scandium hafnium nitride (Sc4HfN5) in I4/mmm, (001) face
functional: r2SCAN
surface energy: 1.48 J/m²

low quartz (silica), N-on-O substitution (NO)
functional: r2SCAN with HSE06 band edges
free-to-bound emission linewidth at 300 K (electron capture in charge state 0): 0.85 eV

scandium palladium selenide (ScPd5Se) in P4/mmm
functional: r2SCAN
bare intraband plasma frequency ħω_p: 2.96 eV
minimum principal-axis bare plasma energy ħω_p,min: 2.82 eV
plasmonic quality factor −ε_1/ε_2 at 633 nm: 0.06
absorptance averaged over the solar spectrum in the opaque limit: 44 %
light transmittance τ_v of a 10 nm layer: 23 %
hyperbolic bandwidth: 0.00 eV

SrSb3Se6 in P2_1/m
functional: r2SCAN+rVV10
average Sr Bader charge: 1.49 e
average Sb Bader charge: 1.05 e
average Se Bader charge: -0.77 e